DFT results

Formula & Symmetry & Theory & Result \\
\hline
AgAu$_2$InSb$_2$ & P$\bar{4}$m2 & r2SCAN meta-GGA & volume of the unit cell 143.0 Å³; number of atoms in the cell 6 \\
InGa & P21/m & BEEF-vdW & volume of the unit cell (4 atoms) 97.16 Å³ \\